Computed values

Compound, Space group, Case, Theory, Remark, Maximum zone-center phonon frequency (no LO-TO splitting) [1/cm]
AlMg3Y3Zn2, "P-62m, no. 189", -, HSEsol, without LO-TO splitting, 313
Al2BaGe2O8 feldspar, -, -, DFT (r2SCAN), without LO-TO splitting, 980
ordered Cs0.25Rb0.25K0.5I, "P2/m, no. 10", -, r2SCAN+D3(BJ)-ATM, without LO-TO splitting, 118
MoN2Nb, "Pmc21, no. 26", -, DFT (PBEsol), without LO-TO splitting, 599
CoMn2Ni, P4/mmm, on the lattice of CoPt2Ni, DFT (PBEsol), without LO-TO splitting, 262
AgMnS4Sn, "Imma, no. 74", -, DFT (r2SCAN), without LO-TO splitting, 361
ordered Mg0.25Zn0.75CO3, "R-3, no. 148", -, DFT (r2SCAN), without LO-TO splitting, 1436
NbS2F2, P-1, at 4 GPa, r2SCAN+D3(BJ), without LO-TO splitting, 603